First-principles data

With r²SCAN, we obtain for hexagonal Cu6InSn (P-6m2) (remark: metallic, and in good metals electrons carry most of the heat) an electronic thermal conductivity by Wiedemann Franz at 300 K of 100 W/(m K), a bulk over shear modulus of 2.82, a longitudinal sound speed of 4.46 km/s, a transverse sound speed of 2.19 km/s, a mean sound speed of 2.46 km/s, a Debye temperature of 304 K and a minimum lattice thermal conductivity of 0.85 W/(m K).

With r²SCAN, we obtain for tetragonal LaZn3Al (I4mm) (remark: metallic, and in good metals electrons carry most of the heat) an electronic thermal conductivity by Wiedemann Franz at 300 K of 40 W/(m K), a bulk over shear modulus of 1.65, a longitudinal sound speed of 4.74 km/s, a transverse sound speed of 2.74 km/s, a mean sound speed of 3.05 km/s, a Debye temperature of 336 K and a minimum lattice thermal conductivity of 0.78 W/(m K).

With r²SCAN, we obtain for cubic BaPdSi (P213) (remark: metallic, and in good metals electrons carry most of the heat) an electronic thermal conductivity by Wiedemann Franz at 300 K of 19 W/(m K), a bulk over shear modulus of 2.55, a longitudinal sound speed of 4.15 km/s, a transverse sound speed of 2.10 km/s, a mean sound speed of 2.36 km/s, a Debye temperature of 240 K and a minimum lattice thermal conductivity of 0.54 W/(m K).

Calculations on Mo2Zn9Ga3 (P-3m1) with r²SCAN (remark: metallic, and in good metals electrons carry most of the heat) yield an electronic thermal conductivity by Wiedemann Franz at 300 K of 28 W/(m K), a bulk over shear modulus of 1.93, a longitudinal sound speed of 5.10 km/s, a transverse sound speed of 2.83 km/s, a mean sound speed of 3.15 km/s, a Debye temperature of 373 K and a minimum lattice thermal conductivity of 0.95 W/(m K).

Calculations on rhombohedral MgZr2N (R3m) with r²SCAN (remark: metallic, and in good metals electrons carry most of the heat) yield an electronic thermal conductivity by Wiedemann Franz at 300 K of 23 W/(m K), a bulk over shear modulus of 1.69, a longitudinal sound speed of 6.07 km/s, a transverse sound speed of 3.49 km/s, a mean sound speed of 3.88 km/s, a Debye temperature of 439 K and a minimum lattice thermal conductivity of 1.1 W/(m K).

Calculations on cubic Laves phase HfFe2 with r²SCAN (remark: metallic, and in good metals electrons carry most of the heat) yield an electronic thermal conductivity by Wiedemann Franz at 300 K (PBEsol) of 37 W/(m K), a bulk over shear modulus of 1.60, a longitudinal sound speed of 5.05 km/s, a transverse sound speed of 2.95 km/s, a mean sound speed of 3.27 km/s, a Debye temperature of 399 K and a minimum lattice thermal conductivity of 1.0 W/(m K).

Calculations on Y2CuGa3 (P3m1) with r²SCAN (remark: metallic, and in good metals electrons carry most of the heat) yield an electronic thermal conductivity by Wiedemann Franz at 300 K of 23 W/(m K), a bulk over shear modulus of 1.43, a longitudinal sound speed of 5.04 km/s, a transverse sound speed of 3.04 km/s, a mean sound speed of 3.36 km/s, a Debye temperature of 370 K and a minimum lattice thermal conductivity of 0.85 W/(m K).

With r²SCAN, we obtain for orthorhombic ErZn2 (Imma) (remark: metallic, and in good metals electrons carry most of the heat) an electronic thermal conductivity by Wiedemann Franz at 300 K of 26 W/(m K), a bulk over shear modulus of 1.58, a longitudinal sound speed of 4.06 km/s, a transverse sound speed of 2.38 km/s, a mean sound speed of 2.64 km/s, a Debye temperature of 294 K and a minimum lattice thermal conductivity of 0.69 W/(m K).